Simulation summary

Crystal & Symmetry & Case & Functional & Result \\
\hline
CaCrTi(PO$_{4}$)$_{3}$ & R3c, no. 161 & - & r2SCAN+U & ratio of bulk modulus to shear modulus 2.11; longitudinal wave speed c$_{L}$ 8.60 km s⁻¹; shear-wave speed c$_{s}$ 4.63 km s⁻¹; Debye velocity 5.17 km s⁻¹; Debye temperature (Θ$_{D}$) 661 K; minimum lattice contribution to the thermal conductivity 1.8 W/(m K) \\
AgCuS & Pnma & Cl on S's site, in the growth that favours it most & r2SCAN with HSE06 band edges & defect formation energy of the +1 charge state for E$_{F}$ at the valence band edge 0.70 eV; defect formation energy of the 0 charge state for E$_{F}$ at the valence band edge 1.70 eV; defect formation energy of the -1 charge state for E$_{F}$ at the valence band edge 2.47 eV \\